When BSi2P (I-42d) is calculated with HSE06, the enthalpy of formation is -0.20 eV atom⁻¹.

When HoErO2S (P3m1) is calculated with r2SCAN, the conduction-band density-of-states effective mass is 1.1 mₑ, the Nc at 300 K is 2.7e+19 per cm³, the energy of the next conduction band above the lowest one is 2.28 eV, the mh* is 1.1 mₑ, the DOS effective mass m*_DOS (holes) is 2.8 mₑ and the valence-band effective DOS at 300 K is 1.2e+20 per cm³.

We ran PBEsol on Pb2O3 (P21/c, monoclinic) (+1% uniaxial strain along [100]) and found that its lowest zone-centre optic mode frequency (negative when imaginary) is 40.12 1/cm.

When amorphous Hf0.87Zr0.13O2 is calculated with r2SCAN+rVV10 (remark: a learned potential made the glass), the specific heat capacity in the harmonic approximation at 500 K is 0.336 J g⁻¹ K⁻¹ and the specific heat capacity in the harmonic approximation at 600 K is 0.347 J g⁻¹ K⁻¹.

We ran r2SCAN on ordered CaPtIn0.5Ga1.5 (Cm, monoclinic) and found that its absorption cross section per particle volume (C_abs/V) for a small sphere immersed in water, 400 to 700 nm is 19 μm²/μm³ and its absorption cross section per particle volume (C_abs/V) for a small sphere immersed in water, 700 to 1350 nm is 6.0 μm²/μm³.

We ran r2SCAN+rVV10 on AgGaTe2 (R3m) and found that its DOS at the Fermi level (SOC included) is 0.14 per eV per atom.

When Y5SiBi2 (Pnma) is calculated with r2SCAN+rVV10, the magnetic moment at the Si site is -0.04 μ_B.

We ran r2SCAN+rVV10 on Cs4Pa3US12 (Im-3m) and found that its conduction-band density-of-states effective mass is 7.4 mₑ, its Nc at 300 K is 5e+20 per cm³, its ΔE to next CB (same spin) is 0.00 eV, its mh* is 0.66 mₑ, its DOS effective mass m*_DOS (holes) is 3.2 mₑ and its valence-band effective DOS at 300 K is 1.4e+20 per cm³.

We ran r2SCAN on In2PdIr (P4/mmm, tetragonal) and found that its L* (CIELAB colour) is 74, its redness (a*) is 0.00, its CIELAB b* is 3 and its C*ab is 3.

When the Va_La–Va_O pair in A-type La2O3 is calculated with HSE06, the complex binding energy (isolated defects minus complex) for EF at midgap is 1.38 eV.

We ran r2SCAN+U on LiUBr5 (C2/c) and found that its hole effective mass along a direction 4° from [101] is 2.4 mₑ, its hole effective mass along b is 17 mₑ and its hole effective mass along a direction 5° from [10−1] is 22 mₑ.

When Ru5Mg2GeSi2 (P4/mbm, tetragonal) is calculated with r2SCAN, the first-neighbor distance r(Ru–Si) is 2.35 Å, the first-neighbor distance r(Ru–Ge) is 2.55 Å and the first-neighbor distance r(Mg–Si) is 2.74 Å.